DFT results

According to r2SCAN, BaMnIrP2 (I-4m2) has a mean-field transition temperature T_MF of 629 K and a Curie–Weiss temperature of -847 K. According to r2SCAN, VPdAu (I4mm, #107) has a mean-field transition temperature T_MF of 808 K, a Curie–Weiss temperature of -1110 K, a magnon bandwidth of 256 meV and a maximum magnon velocity of 89 km s⁻¹. At the r2SCAN level, Ba3TiP3 (Cmce, #64) shows a mean-field transition temperature T_MF of 287 K, a Curie–Weiss temperature of 287 K and a magnon bandwidth of 400 meV. According to r2SCAN, Ba3InZr2O9 (P-3m1) has a mean-field transition temperature T_MF of 94 K, a Curie–Weiss temperature of 94 K and a magnon bandwidth of 610 meV.